Compound  Symmetry  Functional  Result
Rh₃Cu₂In  P4/mmm, #123  r2SCAN+D3(BJ)  unit-cell volume 82.57 Å³; number of formula units Z 1
CoMg3In  P4/mmm  mBEEF  unit-cell volume 109.7 Å³; number of formula units Z 1
Cd₄ZnSTe₄  R3m, #160  r2SCAN meta-GGA  unit-cell volume (hexagonal axes) 954.0 Å³; number of atoms in the cell 30
TiTaGaAl  Pmmm, #47  HISS  unit-cell volume (4 atoms) 63.42 Å³; volume per atom 15.86 Å³